r2SCAN meta-GGA gives Sr2InAl3 (Cm) a volume of the conventional unit cell of 314.8 Å³, a number of formula units Z of 2 and a volume per atom of 26.23 Å³.

DFT (PBEsol) gives HfZr2RuN4 (P-6m2) a unit cell volume of 89.52 Å³ and a number of formula units Z of 1.

r2SCAN+rVV10 gives Cu3I2Cl (P21/c) a unit cell volume of 1155 Å³ and a number of formula units Z of 8.

vdW-DF-cx predicts that C15 HfZn2 has a unit cell volume of 377.3 Å³, a number of atoms in the cell of 24 and a volume per atom of 15.72 Å³.